DFT results

Q: What does PET-OMAD-S (machine-learned potential) give for HfWSi (Pnma)?
A: The unit-cell volume is 194.8 Å³, the number of atoms in the cell is 12 and the volume per atom is 16.23 Å³.

Q: What does CHGNet 0.3.0 (machine-learned potential) give for rock-salt HfC?
A: The unit-cell volume (8 atoms) is 100.6 Å³.